Computed values

| compound | symmetry | theory | result |
|---|---|---|---|
| Pd5ZnP | P4/mmm | r²SCAN | mean Bader basin volume (Pd) 15.9 Å³; mean Bader basin volume (Zn) 11.5 Å³; mean Bader basin volume (P) 12.1 Å³ |
| triclinic C<sub>9</sub>H<sub>9</sub>N<sub>3</sub>O<sub>4</sub> | P-1 | r2SCAN+rVV10 | mean Bader basin volume (C) 8.0 Å³; mean Bader basin volume (H) 5.9 Å³; mean Bader basin volume (O) 15.6 Å³; mean Bader basin volume (N) 15.0 Å³ |
| rhombohedral Sr<sub>2</sub>Pd<sub>3</sub>Sb | R-3m | r²SCAN | mean Bader basin volume (Sr) 18.4 Å³; mean Bader basin volume (Pd) 23.0 Å³; mean Bader basin volume (Sb) 25.8 Å³ |
| La8RuIrPt2 | P2/m | r²SCAN | mean Bader basin volume (La) 30.0 Å³; mean Bader basin volume (Ru) 36.6 Å³; mean Bader basin volume (Ir) 39.3 Å³; mean Bader basin volume (Pt) 40.7 Å³ |
| orthorhombic Pa<sub>2</sub>OBr<sub>8</sub> | Immm | r2SCAN+rVV10 | mean Bader basin volume (Pa) 18.7 Å³; mean Bader basin volume (O) 15.8 Å³; mean Bader basin volume (Br) 39.4 Å³ |
| HfTiCo2Ir2Zn2 | P-4m2 | r²SCAN | mean Bader basin volume (Hf) 11.9 Å³; mean Bader basin volume (Ti) 9.0 Å³; mean Bader basin volume (Co) 13.1 Å³; mean Bader basin volume (Ir) 21.1 Å³; mean Bader basin volume (Zn) 11.3 Å³ |
| Rb3AcTh2Te6 | C2/m | r2SCAN+rVV10 | mean Bader basin volume (Rb) 29.6 Å³; mean Bader basin volume (Ac) 28.3 Å³; mean Bader basin volume (Th) 25.8 Å³; mean Bader basin volume (Te) 50.4 Å³ |
| cubic SrLaIn<sub>4</sub> | F-43m | r²SCAN | mean Bader basin volume (Sr) 21.0 Å³; mean Bader basin volume (La) 27.6 Å³; mean Bader basin volume (In) 29.8 Å³ |
| NaNbAs2O7 | P1 | r²SCAN | mean Bader basin volume (Na) 9.6 Å³; mean Bader basin volume (Nb) 9.5 Å³; mean Bader basin volume (As) 12.1 Å³; mean Bader basin volume (O) 15.5 Å³ |
| cubic ScNiRhZn | F-43m | r²SCAN | mean Bader basin volume (Sc) 9.6 Å³; mean Bader basin volume (Ni) 14.7 Å³; mean Bader basin volume (Rh) 19.4 Å³; mean Bader basin volume (Zn) 12.7 Å³ |
| tetragonal SrPt<sub>4</sub>Ga<sub>2</sub> | P4<sub>2</sub>/mnm | r²SCAN | mean Bader basin volume (Sr) 17.0 Å³; mean Bader basin volume (Pt) 20.4 Å³; mean Bader basin volume (Ga) 12.7 Å³ |
| orthorhombic K<sub>8</sub>Au<sub>2</sub>OSe | Cmmm | r²SCAN | mean Bader basin volume (K) 32.1 Å³; mean Bader basin volume (Au) 69.3 Å³; mean Bader basin volume (O) 22.5 Å³; mean Bader basin volume (Se) 69.4 Å³ |